scheelite-type barium molybdate [I41/a] by HSE => volume of the conventional unit cell (24 atoms) 404.1 Å³, volume per atom 16.84 Å³
LaInS2 [I41/amd] by optB86b-vdW => volume of the conventional unit cell 438.9 Å³, number of formula units Z 4
TlBr (thallous bromide) [I41md] by rev-vdW-DF2 => volume of the conventional unit cell 287.5 Å³, number of formula units Z 4
SnTi4AgC2 [P-6m2] by GGA-PBEsol => volume of the conventional unit cell 113.2 Å³, number of formula units Z 1